DFT results

compound & symmetry & theory & result \\
\hline
monoclinic W$_{2}$Ge$_{3}$ & C2/m & PET-OMAD-S (machine-learned potential) & arithmetic mean of the Voigt and Reuss shear moduli 66.42 GPa; Young's modulus E in the Hill approximation 174.3 GPa; Voigt-Reuss-Hill Poisson ratio ν$_{VRH}$ 0.312; longitudinal wave velocity of the polycrystalline aggregate 4.567 km/s; transverse acoustic velocity v$_{T}$ in polycrystalline form 2.388 km/s; θ$_{D}$ from elastic constants 311.2 K \\
tetragonal Mg$_{2}$ZrCu & I4/mmm & EAM (force field) & arithmetic mean of the Voigt and Reuss shear moduli 29.58 GPa; Young's modulus E in the Hill approximation 79.24 GPa; C11 121.0 GPa; C12 56.70 GPa; C13 75.33 GPa; C33 88.16 GPa \\
tetragonal Hf$_{2}$Au$_{3}$ & I4/mmm & PET-OMat-S (machine-learned potential) & arithmetic mean of the Voigt and Reuss shear moduli 30.06 GPa; Young's modulus E in the Hill approximation 84.33 GPa; C11 155.6 GPa; C12 145.8 GPa; C13 129.4 GPa; C33 178.3 GPa \\
rhombohedral Mg$_{2}$HfSbO$_{6}$ & R3 & SevenNet-0 (machine-learned potential) & arithmetic mean of the Voigt and Reuss shear moduli 63.08 GPa; Young's modulus E in the Hill approximation 164.3 GPa; C11 243.5 GPa; C12 113.3 GPa; C13 93.99 GPa; C33 178.6 GPa \\
tetragonal Zn$_{2}$SeO & P$\bar{4}$m2 & PBEsol+U+D4 & arithmetic mean of the Voigt and Reuss shear moduli 30.99 GPa; Young's modulus E in the Hill approximation 84.01 GPa; C11 161.1 GPa; C12 75.77 GPa; C13 81.70 GPa \\
InGa4AlP6 & Pmm2 & PET-MAD-S 1.6 (machine-learned potential) & arithmetic mean of the Voigt and Reuss shear moduli 45.25 GPa; Young's modulus E in the Hill approximation 113.3 GPa; Voigt-Reuss-Hill Poisson ratio ν$_{VRH}$ 0.252; H$_{V}$ (empirical estimate) 6.832 GPa; longitudinal wave velocity of the polycrystalline aggregate 5.860 km/s; transverse acoustic velocity v$_{T}$ in polycrystalline form 3.374 km/s \\
hexagonal LuIn$_{2}$GaO$_{6}$ & P$\bar{6}$m2 & GGA-PBEsol & arithmetic mean of the Voigt and Reuss shear moduli 56.14 GPa; Young's modulus E in the Hill approximation 151.1 GPa; C11 245.9 GPa; C12 163.0 GPa; C13 105.2 GPa \\
rhombohedral Ba$_{2}$PtSe & R$\bar{3}$m & PET-OMat-S+D3(BJ) (machine-learned potential) & arithmetic mean of the Voigt and Reuss shear moduli 19.48 GPa; Young's modulus E in the Hill approximation 50.23 GPa; C11 63.95 GPa; C12 22.46 GPa; C13 31.70 GPa; C33 57.92 GPa \\
orthorhombic ordered Ba$_{0.5}$Sr$_{0.5}$Au$_{2}$ & Immm & PET-OMat-S (machine-learned potential) & arithmetic mean of the Voigt and Reuss shear moduli 14.67 GPa; Young's modulus E in the Hill approximation 39.69 GPa; Voigt-Reuss-Hill Poisson ratio ν$_{VRH}$ 0.353; longitudinal wave velocity of the polycrystalline aggregate 2.537 km/s; transverse acoustic velocity v$_{T}$ in polycrystalline form 1.210 km/s; θ$_{D}$ from elastic constants 133.5 K \\
tetragonal ordered W$_{0.5}$Mo$_{0.5}$Ru & P4/mmm & PET-OMat-S (machine-learned potential) & arithmetic mean of the Voigt and Reuss shear moduli 112.4 GPa; Young's modulus E in the Hill approximation 296.8 GPa; C11 463.6 GPa; C12 122.5 GPa; C13 230.5 GPa; C33 379.0 GPa \\
trigonal Pb$_{5}$MgSeTe$_{5}$ & P3m1 & PET-OMAD-S (machine-learned potential) & arithmetic mean of the Voigt and Reuss shear moduli 20.05 GPa; Young's modulus E in the Hill approximation 51.78 GPa; C11 63.71 GPa; C12 24.80 GPa; C13 34.15 GPa; C33 59.70 GPa \\
orthorhombic MgRuAl & Amm2 & PET-MAD-S 1.6 (machine-learned potential) & arithmetic mean of the Voigt and Reuss shear moduli 56.17 GPa; Young's modulus E in the Hill approximation 145.3 GPa; Voigt-Reuss-Hill Poisson ratio ν$_{VRH}$ 0.293; longitudinal wave velocity of the polycrystalline aggregate 5.823 km/s; transverse acoustic velocity v$_{T}$ in polycrystalline form 3.150 km/s; θ$_{D}$ from elastic constants 425.4 K \\
hexagonal Zr$_{2}$PbP & P6$_{3}$/mmc & PET-OMat-S (machine-learned potential) & arithmetic mean of the Voigt and Reuss shear moduli 30.21 GPa; Young's modulus E in the Hill approximation 81.78 GPa; C11 115.8 GPa; C12 80.91 GPa; C13 83.24 GPa; C33 112.0 GPa \\
trigonal Ca$_{6}$IrO & P$\bar{3}$1m & GGA-PBEsol & arithmetic mean of the Voigt and Reuss shear moduli 8.50 GPa; Young's modulus E in the Hill approximation 22.81 GPa; C11 41.55 GPa; C12 12.04 GPa; C13 9.07 GPa; C33 78.92 GPa \\